First-principles data

Calculations on AuCuK2Cl6 [#139] (+1.5% biaxial strain in the (001) plane, other dimensions held) with r2SCAN yield a strain energy of 1.473 meV/atom and an average in-plane normal stress (+ tensile, − compressive) of 0.769 GPa.